Simulation summary

* half-Heusler ScAuSn [F-43m]: PBEsol, with the gap widened to HSE06's electronic permittivity with the gap widened to HSE06's 19.2, static permittivity with the gap widened to HSE06's 20.8